## Ti2PdPtAl2 (P-6m2)
DFT (r2SCAN) results
incompressibility: 158 GPa

## Cr2MgO6 (C2/m)
r2SCAN+U results
Cr quadrupolar coupling magnitude: 28.5 MHz
highest nuclear quadrupole resonance frequency of chromium: 15.2 MHz

## BaSnAs (P4/nmm)
r2SCAN+rVV10 results
reflectivity at 450 nm: 29 %
reflectivity at 550 nm: 33 %
reflectivity at 633 nm: 43 %
reflectivity at 650 nm: 43 %

## AuAgPd2Sc4 (R-3m)
DFT (r2SCAN) results
spectral width of the hyperbolic regime: 0.00 eV
average interband contribution to Im(ε) in the 800–2500 nm range: 12